DFT results

## AgHg2InSe4 [Cm], electrons
r²SCAN+SOC results
remark: The undoped crystal's own electrons and holes change the coefficient by 10 μV/K or more up to 10¹⁸ per cm³ at 300 K, up to 10¹⁹ at 600 K and up to 10¹⁹ at 900 K, and the second set's often at heavier doping and lower temperature too. Those values hang on the gap, and on giving electrons and holes the same relaxation time. r2SCAN usually makes a gap too narrow. HSE06 gives these bands a gap of 0.23 eV
highest power factor normalised by the relaxation time at room temperature: 0.96 ×10¹⁰ W/(m K² s)
highest power factor normalised by the relaxation time at 600 K: 2.5 ×10¹⁰ W/(m K² s)
highest power factor normalised by the relaxation time at 900 K: 4.8 ×10¹⁰ W/(m K² s)

## HgGeSb2 [I-42d], (1 1 0) surface plane, 11.2-Å-thick slab
r²SCAN+SOC results
valence band maximum below the vacuum level: 4.59 eV

## La2RuIn [Amm2]
DFT (r2SCAN) results
small-sphere absorption in water over the 400–700 nm range: 16 μm²/μm³
small-sphere absorption in water over the 700–1350 nm range: 5.2 μm²/μm³

## BaSrGeS4 [P2_1/m], under uniaxial strain of -0.8% in the [100] direction
DFT-PBEsol results
electron effective mass: 0.73 mₑ